tetragonal hafnium orthosilicate (space group I41/amd, no. 141) by G₀W₀@r2SCAN (with r2SCAN's spin-orbit coupling added) => calculated energy of the minimum direct gap above Eg in G₀W₀ with SO coupling 0.38 eV